Compound, Space group, Theory, Density ρ [g/cm³], Signed distance to the hull of all other phases (positive above) [meV atom⁻¹], Cohesive energy per atom [eV per atom], Density of states at the Fermi level [per eV per atom]
SrIn, Cmcm, r2SCAN meta-GGA, 4.75, -25, 2.66, 0.47